CaZnO2 in Pnma
functional: DFT (r2SCAN)
unit cell volume (Z = 4): 190.2 Å³

orthorhombic zinc silicon nitride in Pna2_1
functional: hybrid DFT (HSE06)
volume of the conventional unit cell: 164.6 Å³
number of formula units Z: 4
volume per atom: 10.29 Å³

Ru2Te3 in R-3
functional: HISS
volume of the conventional unit cell (hexagonal axes): 676.1 Å³
number of formula units Z: 6

ordered In0.5Al0.5Bi in I-42d
functional: r²SCAN+rVV10
unit cell volume (16 atoms): 554.9 Å³

NiAs-type molybdenum mononitride in P6_3/mmc
functional: DFT (PBE)
cell volume: 40.91 Å³
number of atoms in the cell: 4
volume per atom: 10.23 Å³

SrBi2PbO6 in R3
functional: DFT (r2SCAN)
cell volume (hexagonal axes, 30 atoms): 490.3 Å³

wolframite-type FeVO4 in P2/c
functional: SevenNet-l3i5 (machine-learned potential)
volume of the unit cell (Z = 2): 123.9 Å³

Zn4S3Se in Amm2
functional: DFT (r2SCAN)
unit cell volume: 325.3 Å³
number of formula units Z: 2

hexagonal magnesium diboride
functional: revPBE
cell volume V: 29.40 Å³
number of formula units Z: 1

w-aluminum nitride
functional: HSE06+D3
cell volume: 40.52 Å³
number of atoms in the cell: 4
volume per atom: 10.13 Å³

BiScSeTe2 in R-3m
functional: rVV10
cell volume (hexagonal axes, Z = 6): 941.8 Å³

MgAuSn2 in Cmcm
functional: DFT (LDA)
conventional cell volume: 361.3 Å³
number of formula units Z: 4
volume per atom: 22.58 Å³

CsI3 in R-3m
functional: DFT (PBE)
volume of the unit cell (hexagonal axes): 624.0 Å³
number of formula units Z: 3

Sm2RuGa3 in P6_3/mmc
functional: DFT (r2SCAN)
unit cell volume: 230.8 Å³
number of atoms in the cell: 12
volume per atom: 19.23 Å³

NbSSe in P-3m1
functional: PBE+D3(BJ)
unit cell volume: 230.7 Å³
number of formula units Z: 4

rock-salt scandium nitride in Fm-3m
functional: DFT (PBE)
unit-cell volume: 91.90 Å³
number of atoms in the cell: 8